DFT results

HfTiSi in Ima2 was studied in DFT (LDA), where its unit-cell volume equals 195.9 Å³, its number of formula units Z equals 4 and its volume per atom equals 16.33 Å³.
CuCoP2O7 in C2 was studied in SevenNet-0 (machine-learned potential), where its cell volume equals 245.5 Å³ and its number of atoms in the cell equals 22.
Within HSEsol, Ir7MoN16 in P1 is found to have a unit cell volume (Z = 1) of 214.1 Å³.
Within DFT-r2SCAN, LiMgN in Pnma is found to have a unit cell volume (12 atoms) of 123.7 Å³ and a volume per atom of 10.31 Å³.